Mg3CdO4 (Pmn2_1) by r²SCAN -> CV at 50 K 20.0 J/(mol K), CV at 100 K 53.6 J/(mol K), CV at 200 K 115.2 J/(mol K), CV at 298 K 150.4 J/(mol K), CV at 600 K 184.8 J/(mol K), CV at 1000 K 194.4 J/(mol K)
La3CoGaS7 (P6_3) by r²SCAN -> CV at 50 K 80 J/(mol K), CV at 100 K 175 J/(mol K), CV at 200 K 253 J/(mol K), CV at 298 K 277 J/(mol K), CV at 600 K 293 J/(mol K), CV at 1000 K 298 J/(mol K)
RbBiO2 (C2/c) by r²SCAN -> CV at 50 K 34.4 J/(mol K), CV at 100 K 56.0 J/(mol K), CV at 200 K 78.0 J/(mol K), CV at 298 K 87.6 J/(mol K), CV at 600 K 96.4 J/(mol K), CV at 1000 K 98.4 J/(mol K)
HgPdP2O7 (C2/c) by r²SCAN -> CV at 50 K 47 J/(mol K), CV at 100 K 87 J/(mol K), CV at 200 K 144 J/(mol K), CV at 298 K 183 J/(mol K), CV at 600 K 238 J/(mol K), CV at 1000 K 260 J/(mol K)
ScTaSi2O8 (I-4m2) by r²SCAN -> CV at 50 K 14 J/(mol K), CV at 100 K 61 J/(mol K), CV at 200 K 145 J/(mol K), CV at 298 K 196 J/(mol K), CV at 600 K 262 J/(mol K), CV at 1000 K 284 J/(mol K)
BaCa3Se4 (P6_3/mmc) by r²SCAN+rVV10 -> CV at 50 K 69.6 J/(mol K), CV at 100 K 142.4 J/(mol K), CV at 200 K 182.4 J/(mol K), CV at 298 K 191.2 J/(mol K), CV at 600 K 197.6 J/(mol K), CV at 1000 K 198.4 J/(mol K)
Mg2CdS3 (Fdd2) by r²SCAN -> CV at 50 K 33.6 J/(mol K), CV at 100 K 72.6 J/(mol K), CV at 200 K 117.6 J/(mol K), CV at 298 K 133.2 J/(mol K), CV at 600 K 145.2 J/(mol K), CV at 1000 K 148.2 J/(mol K)
pyroxene-type iron metagermanate (FeGeO3) by r²SCAN+U -> CV at 50 K 12.0 J/(mol K), CV at 100 K 38.0 J/(mol K), CV at 200 K 74.0 J/(mol K), CV at 298 K 93.0 J/(mol K), CV at 600 K 114.5 J/(mol K), CV at 1000 K 120.5 J/(mol K)